{"compound": "MnRh5Pd2", "space_group": "I4/mmm", "method": "r2SCAN meta-GGA", "energy above the ground-state hull [meV/atom]": 102, "cohesive energy (E_coh) [eV/atom]": 4.90, "total density of states (TDOS) at EF [per eV per atom]": 1.32, "bare linear specific-heat coefficient γb [mJ/(mol K²)]": 24.96, "crystallographic density Dx [g/cm³]": 11.6}
{"compound": "Co7 Sn6 Ti4", "space_group": "R3̄m", "method": "r2SCAN meta-GGA", "energy above the ground-state hull [meV/atom]": 258, "cohesive energy (E_coh) [eV/atom]": 4.27, "total density of states (TDOS) at EF [per eV per atom]": 0.44, "bare linear specific-heat coefficient γb [mJ/(mol K²)]": 17.7, "crystallographic density Dx [g/cm³]": 8.04, "energy of formation including the spin-orbit interaction [eV/atom]": -0.072}
{"compound": "Ho1 Pd1 Zn1", "space_group": "P6̄2m", "method": "r2SCAN meta-GGA", "energy above the ground-state hull [meV/atom]": 13, "total density of states (TDOS) at EF [per eV per atom]": 0.68, "bare linear specific-heat coefficient γb [mJ/(mol K²)]": 4.80, "crystallographic density Dx [g/cm³]": 9.77}
{"compound": "ScPdIn2", "space_group": "I4/mmm", "method": "r2SCAN meta-GGA", "energy above the ground-state hull [meV/atom]": 55, "cohesive energy (E_coh) [eV/atom]": 3.85, "total density of states (TDOS) at EF [per eV per atom]": 0.63, "bare linear specific-heat coefficient γb [mJ/(mol K²)]": 5.88, "crystallographic density Dx [g/cm³]": 7.83}